DFT results

Task: estimate the LDA result for MgHgPd$_{2}$O$_{4}$ [C2/m, monoclinic].
Answer: unit-cell volume (16 atoms) 200.2 Å³

Q: What does r2SCAN give for Pd$_{2}$B [I4/mcm, tetragonal]?
A: The unit-cell volume is 140.8 Å³ and the number of formula units Z is 4.

Task: estimate the PBEsol result for long-period superstructure epsilon-SnCu$_{3}$.
Answer: volume of the conventional unit cell (80 atoms) 1106 Å³

Q: What does r2SCAN give for Ga$_{5}$Ba$_{5}$Ge [P$\bar{6}$m2, hexagonal]?
A: The cell volume is 332.8 Å³, the number of formula units Z is 1 and the volume per atom is 30.25 Å³.

Q: What does PET-OMAD-S (machine-learned potential) give for half-Heusler RhZrSb?
A: The unit-cell volume (Z = 4) is 243.9 Å³ and the volume per atom is 20.32 Å³.

Task: estimate the rVV10 result for GaZn$_{2}$MgCa [I$\bar{4}$m2, tetragonal].
Answer: unit cell volume (10 atoms) 210.1 Å³

Q: What does r2SCAN+rVV10 give for WNa$_{2}$O$_{4}$ [Pbcn, orthorhombic]?
A: The conventional cell volume (Z = 4) is 353.4 Å³.

Task: estimate the r2SCAN+rVV10 result for AlScNiS$_{4}$ [Imma, orthorhombic].
Answer: unit cell volume (56 atoms) 1049 Å³